When ZrCu2Te3 [C2/m, #12] is calculated with r²SCAN+rVV10, the total magnetic moment is 0.00 μB per formula unit.
We ran PBE on Pt3Gd [Pm-3m, #221] (remark: other calculations of this phase find no net moment) and found that its total magnetic moment is 7.03 μB per formula unit.
We ran r2SCAN on Rh5Ru [Cmmm, #65] and found that its total magnetic moment is 0.00 μB per formula unit.
We ran r²SCAN+U+rVV10 on Ni5ZrO10B2 [Pmc2_1, #26] (remark: the magnetic order is undecided) and found that its total magnetic moment is 2.00 μB per formula unit.